DFT results

## Ca2RuTaO6 (calcium ruthenium tantalum oxide) in C2/m, #12
MACE-MPA-0 (machine-learned potential) results
volume of the conventional unit cell: 245.3 Å³
number of formula units Z: 2

## CrNb4S8 (chromium niobium sulfide) in P63/mmc, #194
DFT-r2SCAN results
volume of the conventional unit cell (Z = 2): 468.0 Å³

## Li2InGaSe2Te2 in Aem2
DFT-PBEsol results
volume of the conventional unit cell: 884.9 Å³
number of formula units Z: 4

## SnP4O11 in P-1
DFT-r2SCAN results
volume of the conventional unit cell: 906.2 Å³
number of formula units Z: 4